formula	space group	functional	remark	result
Hf2TiSiO8	I-4m2	r2SCAN+rVV10	-	unit cell volume (Z = 2) 273.4 Å³
Cd2Mg2SSe3	Amm2	CAM-B3LYP	-	unit cell volume 426.7 Å³; number of atoms in the cell 16; volume per atom 26.67 Å³
PbCaHf2O6	P4/mmm	SevenNet-l3i5 (machine-learned potential)	-	cell volume V 141.0 Å³; number of formula units Z 1
NaO3	Imm2	DFT-PBEsol	-	unit cell volume 101.9 Å³; number of atoms in the cell 8
RbAu	Fm-3m	r2SCANh	-	cell volume (Z = 4) 340.2 Å³
NaHf5Zr4Al6C12Bi2	P-3m1	DFT (r2SCAN)	-	volume of the unit cell 415.2 Å³; number of formula units Z 1; volume per atom 13.84 Å³
GaAl2P3	I-4m2	PET-MAD-S 1.6+D3(BJ) (machine-learned potential)	-	unit cell volume (Z = 2) 241.8 Å³; volume per atom 20.15 Å³
Cu3AlS4	I-42m	DFT (r2SCAN)	-	conventional cell volume (Z = 2) 286.4 Å³
KHgCl3	Pm-3m	SevenNet-l3i5 (machine-learned potential)	-	unit-cell volume (5 atoms) 152.3 Å³
BaSr2La3N3O3	Cm	DFT (r2SCAN)	-	unit cell volume 450.2 Å³; number of atoms in the cell 24
Tl2CdCl4	Cmce	r2SCAN+rVV10	-	unit-cell volume (28 atoms) 824.0 Å³; volume per atom 29.43 Å³
Cs2TiBr5I	I4mm	PET-MAD-S 1.6 (machine-learned potential)	-	unit-cell volume 655.2 Å³; number of atoms in the cell 18; volume per atom 36.40 Å³
Zr2AgZn6	P6/mmm	SevenNet-0 (machine-learned potential)	-	unit cell volume 152.6 Å³; number of formula units Z 1; volume per atom 16.96 Å³
MnFe8Ni3	Pmmm	hybrid DFT (HSE06)	doubtful	volume of the conventional unit cell (12 atoms) 150.3 Å³
W4Si3	P4/nmm	DFT (r2SCAN)	-	cell volume (Z = 2) 200.1 Å³
Pt3Si	I4/mcm	DFT (r2SCAN)	-	cell volume 235.7 Å³; number of formula units Z 4
In3ThI7	Cm	r2SCAN+rVV10	-	unit cell volume 936.1 Å³; number of atoms in the cell 22
LiEuBi	Pnma	r2SCAN+rVV10	-	conventional cell volume (12 atoms) 324.6 Å³
Ru2Ir2Co	Immm	hybrid DFT (HSE06)	doubtful	unit cell volume 134.6 Å³; number of atoms in the cell 10; volume per atom 13.46 Å³
Ce4NS3Cl3	Cmc2_1	DFT (r2SCAN)	-	conventional cell volume 1055 Å³; number of formula units Z 4; volume per atom 23.97 Å³
Na2LiNpCl8	P2/m	r2SCAN+rVV10	-	cell volume V 311.8 Å³; number of formula units Z 1
Mo3ReS8	Imm2	GFN1-xTB (tight binding)	doubtful: it relaxed to a cell whose proportions differ from the given one's by over 8%	unit-cell volume 425.6 Å³; number of formula units Z 2
wolframite-type GaNbO4	-	DFT-PBEsol	-	cell volume (12 atoms) 127.2 Å³
SrRuSi3	I4mm	DFT-PBE	-	cell volume V 183.8 Å³; number of formula units Z 2
Ga4AlInN4SbP	Cm	r2SCAN+SOC	-	volume of the unit cell 364.7 Å³; number of formula units Z 2
Na3Li3HgCl8	R-3m	DFT (r2SCAN)	-	unit-cell volume (hexagonal axes) 946.8 Å³; number of formula units Z 3; volume per atom 21.04 Å³
HfAu	P4/nmm	MS2	-	volume of the conventional unit cell 74.78 Å³; number of formula units Z 2
La2MnSn	R3m	hybrid DFT (HSE06)	not the ground state	cell volume V (hexagonal axes) 370.3 Å³; number of formula units Z 3; volume per atom 30.86 Å³
ilmenite-type MnSnO3	R-3	DFT-PBEsol	not the ground state	cell volume (hexagonal axes) 359.1 Å³; number of atoms in the cell 30
AgBPb	P6_3/mmc	PET-OMAD-S (machine-learned potential)	-	unit-cell volume (6 atoms) 115.1 Å³
Ga6P2AsSb3	Pm	PET-MAD-S 1.6 (machine-learned potential)	-	unit cell volume (12 atoms) 297.9 Å³
PtInGa	F-43m	PET-OMat-S (machine-learned potential)	-	unit cell volume 246.9 Å³; number of atoms in the cell 12